Compound	Symmetry	Case	Functional	Remark	Result
TlTaB2O6	Pmn21	-	r²SCAN	-	volume 13.9 Å³ per atom
YCdInSn	Pmmm	-	r²SCAN	-	formation energy -0.48 eV per atom
Fr2 S3 Si1	C2/m, no. 12	-	r²SCANh	-	calculated band gap 3.52 eV
Al1 In3 P4	P-43m, no. 215	neutral native phosphorus interstitial, pure-element reservoirs, 32-atom supercell	RPBE	doubtful: it includes the strain energy of another functional's geometry	formation energy 3.53 eV